Computed values

PrNiP (P6₃/mmc) by GGA-PBE -> volume of the conventional unit cell 224.3 Å³, number of atoms in the cell 12
MoSi₇C₈ (P3m1) by GFN1-xTB (tight binding) -> unit-cell volume 186.0 Å³, number of atoms in the cell 16
Ag₉Pt (Pmmm) by PET-MAD-S 1.6 (machine-learned potential) -> cell volume (10 atoms) 171.8 Å³
InAl₆P₄Sb₃ (Cm) by r2SCAN+rVV10 -> unit cell volume 683.8 Å³, number of atoms in the cell 28
CdHgO₂ (P6₃/mmc) by r²SCAN -> conventional cell volume 131.4 Å³, number of formula units Z 2
h-MgO (P6₃/mmc) by rigid-ion Morse (force field) -> cell volume V (4 atoms) 45.21 Å³
C4H4As8 (P21/c) by SevenNet-l3i5+D3(BJ) (machine-learned potential) (remark: doubtful: it relaxed to a cell whose proportions differ from the given one's by over 8%) -> cell volume V (Z = 2) 524.4 Å³
Ca₃CoC₄ (C2/m) by r²SCAN -> unit-cell volume (Z = 2) 244.4 Å³
YMgScSe₄ (Imma) by r2SCAN+rVV10 -> unit cell volume (28 atoms) 733.3 Å³
HfAu (P4/nmm) by B3LYP -> unit-cell volume 80.68 Å³, number of atoms in the cell 4
AuCu₃ (P4/nmm) by r²SCAN -> volume of the unit cell (Z = 2) 104.4 Å³
Sc4Nb2C3Bi3 (C2/c) by r²SCAN -> unit cell volume (Z = 4) 861.1 Å³